GW (G0W0 from r2SCAN) run on BeCd₄S₅ (I4̄, tetragonal) finished: computed minimum vertical gap between the valence and conduction bands = 2.91 eV, Z factor at the valence band edge = 0.77, Z factor at the conduction band edge = 0.81, computed energy gap including spin-orbit interaction = 2.90 eV, computed direct band gap with SOC = 2.90 eV
r²SCAN run on Ni₂Zr (Cmcm, orthorhombic) (remark: metallic, and in good metals electrons carry most of the heat) finished: Pugh's ductility index (B/G) = 3.44, speed of longitudinal sound waves = 5.46 km/s, transverse sound velocity = 2.50 km/s, vm = 2.82 km/s, Debye temperature = 347 K, glass limit of κ_lat = 0.99 W m⁻¹ K⁻¹
r²SCAN run on Rh₆MnCr (P6̄m2, hexagonal) finished: main component Vzz of the EFG tensor at Cr = -0.31 ×10²¹ V/m², (Vxx − Vyy)/Vzz at the Cr site = 0.98, abs(CQ) for Cr = 1.14 MHz, highest Cr NQR frequency = 0.654 MHz, main component Vzz of the EFG tensor at Mn = -0.45 ×10²¹ V/m², (Vxx − Vyy)/Vzz at the Mn site = 0.83
r2SCAN+rVV10 run on MnSbTe₃ (Pnma, orthorhombic) finished: per-atom electron population of the occupied Mn(3d) states = 5.4, normalized first moment of the occupied Mn 3d projected density of states about EF = -3.58 eV, per-atom electron population of the occupied Sb(5s) states = 1.9, normalized first moment of the occupied Sb 5s projected density of states about EF = -9.24 eV, per-atom electron population of the occupied Sb(5p) states = 2.8, per-atom electron population of the occupied Te(5s) states = 1.9